anti-Ruddlesden-Popper Ca4OSb2 (space group I4/mmm) by diffusion Monte Carlo on cohesion (with LDA's fixed nodes, against r²SCAN+rVV10) -> DMC correction to the cohesive energy -0.38 eV/atom